barium palladium scandium oxide Ba2PdScO6 (#225); DFT-r2SCAN; formation energy: -2.4 eV per atom